Computed values

| Formula | Space group | Case | Method | Remark | Result |
|---|---|---|---|---|---|
| HfTaMn | No. 107 | - | r²SCAN | - | quadrupole coupling size (Ta) 1024 MHz; highest NQR line (Ta) 219 MHz; field gradient Vzz (Mn) -0.02 ×10²¹ V/m² |
| K7NbAs4 | No. 31 | - | r2SCAN+rVV10 | - | elastic constant (C11) 30.6 GPa; elastic constant (C12) 17.6 GPa; elastic constant (C13) 10.6 GPa; elastic constant (C22) 39.3 GPa; elastic constant (C23) 11.7 GPa; elastic constant (C33) 29.6 GPa |
| Ti4CoCu | No. 123 | under biaxial strain of -1% in the (110) plane | EAM (force field) | doubtful: it relaxed to a cell whose proportions differ from the given one's by over 8% | energy relative to the unstrained cell 2.146 meV/atom; mean in-plane stress, positive in tension -2.257 GPa |
| PdTe | No. 160 | - | r²SCAN | - | colour CIELAB (L*) 82; colour CIELAB (a*) -2; colour CIELAB (b*) 2; colour CIELAB (C*) 3 |
| ZrMo2O8 | C2/c | - | r²SCAN | - | bulk over shear modulus 2.25; longitudinal sound speed 5.88 km/s; transverse sound speed 3.10 km/s; mean sound speed 3.47 km/s; Debye temperature 439 K; minimum lattice thermal conductivity 1.2 W/(m K) |
| CuAg2C3N3SeS2 | No. 8 | - | CAM-B3LYP | doubtful: it includes the strain energy of another functional's geometry | energy of mixing from CuAg2C3N3S3 and CuAg2C3N3Se3 in the Cm structure -1.806 meV/atom |
| Zr4CN3 | R-3m | - | r²SCAN | - | bulk modulus 253 GPa |
| SnGeS3 | No. 14 | In-for-Sn substitution (In(Sn)), growth conditions most conducive to defect formation | r2SCAN+rVV10 with HSE06 band edges | - | formation energy with Fermi level at valence band top (charge +1) 0.15 eV; formation energy with Fermi level at valence band top (charge 0) 0.91 eV; formation energy with Fermi level at valence band top (charge -1) 1.78 eV |
| KMgCl3 | Pnma | - | r2SCAN shifted to the HSE06 gap | - | onset of direct absorption at 1 per μm 6.39 eV; computed onset above band gap 0.25 eV; onset of direct absorption at 10 per μm 7.25 eV; direct absorption at 589 nm 0.00 per μm; efficiency of an ideal solar cell 0.5 μm thick by direct absorption 0.0 % |
| Bi2O2S | No. 58 | conduction-band electrons | HSE06 with spin–orbit coupling | - | Seebeck coefficient at 600 K (doping 1e+18 per cm³) -406 μV/K; Seebeck coefficient at 600 K (doping 1e+19 per cm³) -216 μV/K; Seebeck coefficient at 600 K (doping 1e+20 per cm³) -78 μV/K |
| Ag2PSe3 | No. 19 | As-for-Se substitution (As(Se)), 4a (0.21, 0.88, 0.74), allowed μ_i giving the lowest defect ΔH_f | r2SCAN with HSE06 band edges | - | formation energy with Fermi level at valence band top (charge -1) 1.50 eV |
| Li4Ca2MgSi2N6 | C2/m | Li vacancy | r2SCAN with HSE06 band edges | further charges may be stable | transition level above valence band (0/-1) 0.76 eV; transition level below conduction band (0/-1) 3.83 eV |
| DyCuOSe | No. 129 | - | r²SCAN | - | density 8.20 g/cm³; energy above competing phases 10 meV/atom |
| Hf2ZrFe4Si4 | No. 71 | - | r²SCAN | - | elastic constant (C44) 104 GPa; elastic constant (C55) 117 GPa; elastic constant (C66) 132 GPa |
| Na2Ce2Br7 | No. 44 | - | r2SCAN+U | - | other spins edge below the valence band top 3.02 eV; other spins edge above the conduction band bottom 0.37 eV |
| YRh2 on GaP(001) | - | - | r²SCAN | - | interface energy -0.47 J/m² |